[r²SCAN] wurtzite AlN (P63mc), Hf on Al's site next to Zr on Al's site: association energy (Hf_Al• + Zr_Al• → (Hf_Al–Zr_Al)••, positive = bound) = -0.55 eV, association energy (Hf_Al• + Zr_Al× → (Hf_Al–Zr_Al)•, positive = bound) = 0.56 eV, association energy (Hf_Al× + Zr_Al× → (Hf_Al–Zr_Al)×, positive = bound) = 1.30 eV, association energy (Hf_Al× + Zr_Al′ → (Hf_Al–Zr_Al)′, positive = bound) = 1.58 eV